With r2SCAN meta-GGA, we obtain for monoclinic Sr2ScZrO6 [P2_1/c] a single-crystal elastic constant C44 of 69.6 GPa, a single-crystal elastic constant C55 of 62.9 GPa, a single-crystal elastic constant C66 of 74.2 GPa, a single-crystal elastic constant C15 of -0.8 GPa, a single-crystal elastic constant C25 of -1.8 GPa and a single-crystal elastic constant C35 of 4.1 GPa.